First-principles data

rubidium hexachlorouranate(IV) (Rb2UCl6) (C2/m, #12) by r²SCAN+U -> density of states effective mass for electrons 5.9 mₑ, effective density of states at the conduction band edge at 300 K 3.6e+20 per cm³, energy separation to the next conduction band of the same spin 0.01 eV, energy separation to the opposite-spin conduction band minimum 0.92 eV, hole effective mass 25 mₑ, m*_DOS,h 7.8 mₑ
IrO5SrZn (C2/c, #15) by r2SCAN -> density of states effective mass for electrons 2.3 mₑ, effective density of states at the conduction band edge at 300 K 9e+19 per cm³, energy separation to the next conduction band of the same spin 0.02 eV, hole effective mass 3.7 mₑ, m*_DOS,h 8.0 mₑ, hole effective density of states (Nv) at 300 K 5.7e+20 per cm³
C10H14N8O5 (Pmmn, #59) by r²SCAN+rVV10 -> density of states effective mass for electrons 7.4 mₑ, effective density of states at the conduction band edge at 300 K 5e+20 per cm³, energy separation to the next conduction band 0.00 eV, hole effective mass 3.0 mₑ, m*_DOS,h 4.6 mₑ, hole effective density of states (Nv) at 300 K 2.5e+20 per cm³
Br4Cl2K2Nb (C2/m, #12) by r²SCAN+rVV10 -> density of states effective mass for electrons 3.0 mₑ, effective density of states at the conduction band edge at 300 K 1.3e+20 per cm³, energy separation to the next conduction band of the same spin 0.04 eV, hole effective mass 21 mₑ, m*_DOS,h 13 mₑ, hole effective density of states (Nv) at 300 K 1.2e+21 per cm³
Cs2HgS4Ti (Fddd, #70) by r²SCAN+rVV10 -> density of states effective mass for electrons 7.3 mₑ, effective density of states at the conduction band edge at 300 K 4.9e+20 per cm³, energy separation to the next conduction band 0.00 eV, hole effective mass 2.0 mₑ, m*_DOS,h 5.7 mₑ, hole effective density of states (Nv) at 300 K 3.4e+20 per cm³
Na3NbOF6 (P212121) by r2SCAN -> density of states effective mass for electrons 46 mₑ, effective density of states at the conduction band edge at 300 K 7.7e+21 per cm³, energy separation to the next conduction band 0.00 eV, hole effective mass 29 mₑ, m*_DOS,h 23 mₑ, hole effective density of states (Nv) at 300 K 2.8e+21 per cm³
B2BaMoO6 (P-1, #2) by r²SCAN+U -> density of states effective mass for electrons 5.0 mₑ, effective density of states at the conduction band edge at 300 K 2.8e+20 per cm³, energy separation to the next conduction band of the same spin 1.12 eV, hole effective mass 5.9 mₑ, m*_DOS,h 11 mₑ, hole effective density of states (Nv) at 300 K 9.2e+20 per cm³
beta-palladium(II) chloride by r²SCAN+rVV10 -> density of states effective mass for electrons 1.9 mₑ, effective density of states at the conduction band edge at 300 K 6.4e+19 per cm³, energy separation to the next conduction band 0.18 eV, hole effective mass 9.7 mₑ, m*_DOS,h 17 mₑ, hole effective density of states (Nv) at 300 K 1.7e+21 per cm³
CoO6TeTi (P-31c, #163) by r²SCAN+U -> density of states effective mass for electrons 1.5 mₑ, effective density of states at the conduction band edge at 300 K 4.4e+19 per cm³, energy separation to the next conduction band of the same spin 0.02 eV, hole effective mass 7.0 mₑ, m*_DOS,h 11 mₑ, hole effective density of states (Nv) at 300 K 9.7e+20 per cm³
C8H18Br4Si2 (P-1, #2) by r²SCAN+rVV10 -> density of states effective mass for electrons 2.7 mₑ, effective density of states at the conduction band edge at 300 K 1.1e+20 per cm³, energy separation to the next conduction band 0.39 eV, hole effective mass 2.8 mₑ, m*_DOS,h 5.3 mₑ, hole effective density of states (Nv) at 300 K 3.1e+20 per cm³
Hf2N2O (P21/c, #14) by r2SCAN -> density of states effective mass for electrons 0.76 mₑ, effective density of states at the conduction band edge at 300 K 1.7e+19 per cm³, energy separation to the next conduction band 0.20 eV, hole effective mass 0.82 mₑ, m*_DOS,h 0.82 mₑ, hole effective density of states (Nv) at 300 K 1.9e+19 per cm³